Simulation summary

compound  space group  functional  result
tetragonal Cr2N  I4_1/amd, tetragonal  DFT (LDA)  volume of the conventional unit cell 108.5 Å³; number of formula units Z 4; volume per atom 9.038 Å³
rhombohedral O12PuTb6  R-3, rhombohedral  DFT (r2SCAN)  unit-cell volume (hexagonal axes) 807.7 Å³; number of formula units Z 3